Computed values

With PBEsol, we obtain for In2GaAl3Sb6 (space group Cm) a unit cell volume (Z = 2) of 740.6 Å³.
Calculations on NbRuMo2 (space group F-43m) with PET-OMAD-S (machine-learned potential) yield a unit cell volume (Z = 4) of 245.6 Å³.
Calculations on Li4SnS4 (space group I41/amd) with r²SCAN yield a unit cell volume (36 atoms) of 697.7 Å³.
Calculations on Si2Ge3C (space group Imm2) with PBEsol yield a unit cell volume of 213.2 Å³ and a number of formula units Z of 2.
With rVV10, we obtain for C18H18Cl2N2O2 (space group P-1) a unit cell volume of 408.6 Å³ and a number of formula units Z of 1.
Calculations on Cs2NiO3 (space group C2/c) with r²SCAN yield a unit cell volume of 592.6 Å³ and a number of formula units Z of 4.
With r2SCAN+rVV10, we obtain for Ag2ScSbO5 (space group P3) a unit cell volume of 722.5 Å³, a number of formula units Z of 6 and a volume per atom of 13.38 Å³.
With GFN1-xTB (tight binding), we obtain for rock-salt PbSe a unit cell volume (8 atoms) of 208.0 Å³ and a volume per atom of 26.00 Å³.
With PBEsol, we obtain for BaV2F6 (space group P-31m) (remark: not the ground state) a unit cell volume of 142.8 Å³ and a number of atoms in the cell of 9.
With PBEsol, we obtain for HfGeO4 (space group Cmmm) a unit cell volume (Z = 2) of 131.1 Å³.
Calculations on BaAg2O2 (space group I41/amd) with HSE06 yield a unit cell volume of 376.9 Å³ and a number of atoms in the cell of 20.
With r2SCAN+rVV10, we obtain for Ca4As2Te (space group Fd-3m) a unit cell volume of 1945 Å³ and a number of formula units Z of 8.